Simulation summary

formula	space group	functional	remark	result
magnesium thioaluminate (MgAl₂S₄)	Pmn2₁	r2SCAN	-	cell volume (Z = 2) 309.1 Å³
IrSb	P6₃/mmc	PET-MAD-S 1.6 (machine-learned potential)	-	cell volume 78.67 Å³; number of atoms in the cell 4; volume per atom 19.67 Å³
Ag₂InSbSe₄	F222	PBEsol	-	cell volume (32 atoms) 710.6 Å³
Sr₃Fe₂O₄Cl₂	I4/mmm	HSE06	-	cell volume (22 atoms) 357.4 Å³
Ca₂BiF	P2₁/c	r2SCAN	-	cell volume (Z = 4) 421.3 Å³
Ta₄Pt	R-3m	r2SCAN+SOC	-	cell volume (hexagonal axes) 259.6 Å³; number of atoms in the cell 15
Cu₂TiSTe₂	C2/m	PET-OMat-S (machine-learned potential)	-	cell volume 531.6 Å³; number of atoms in the cell 24; volume per atom 22.15 Å³
Cs₂LiAgCl₄	P4mm	PBEsol	-	cell volume (Z = 1) 230.8 Å³; volume per atom 28.85 Å³
HfSn₃O₈	C222	PBEsol	-	cell volume 331.9 Å³; number of atoms in the cell 24; volume per atom 13.83 Å³
SnGeO₃	R32	MACE-MPA-0+D3(BJ) (machine-learned potential)	-	cell volume (hexagonal axes, 30 atoms) 377.1 Å³; volume per atom 12.57 Å³
LuSb3O9	Cc	r2SCAN+rVV10	-	cell volume 684.8 Å³; number of formula units Z 4
C₂H₈ClN₅O	P-1	PET-OMAD-S+D3(BJ) (machine-learned potential)	-	cell volume 311.5 Å³; number of formula units Z 2
rutile magnesium difluoride	P4₂/mnm	PBE	-	cell volume (Z = 2) 68.27 Å³; volume per atom 11.38 Å³
GaAlP₂	P3m1	PBEsol	-	cell volume 324.5 Å³; number of formula units Z 4; volume per atom 20.28 Å³
Sr₂MgIn₃	Cm	AM05	-	cell volume (Z = 2) 354.0 Å³
Cs2UI5Br	I4mm	r2SCAN	-	cell volume 851.7 Å³; number of formula units Z 2
HfW₄VN₆	P3m1	PET-OMat-S (machine-learned potential)	not the ground state	cell volume 123.3 Å³; number of formula units Z 1
In₃AlP₃Sb	Pmm2	PET-OMat-S (machine-learned potential)	-	cell volume 217.6 Å³; number of atoms in the cell 8; volume per atom 27.20 Å³
MgZn₂S₃	P3m1	LDA	-	cell volume (12 atoms) 238.3 Å³
NbCu₇	Fm-3m	PBEsol	-	cell volume 397.3 Å³; number of formula units Z 4; volume per atom 12.42 Å³
Li₃Co₂Fe₂O₈	C2/m	r2SCAN+U	-	cell volume (30 atoms) 265.2 Å³
BiSb3SeS2Te3	Cm	MACE-MPA-0+D3(BJ) (machine-learned potential)	-	cell volume 568.9 Å³; number of formula units Z 2
LiMg₃InO₅	Cmcm	HSEsol	-	cell volume 384.0 Å³; number of formula units Z 4; volume per atom 9.600 Å³
Hg₃ZnSe₄	I-42m	GAM	-	cell volume 489.9 Å³; number of formula units Z 2; volume per atom 30.62 Å³